RbW2SbO8 (P2/c); r2SCAN+rVV10; E_form -2.13 eV per atom
AgAl (P4/nmm, no. 129); r²SCAN; E_form 0.00 eV per atom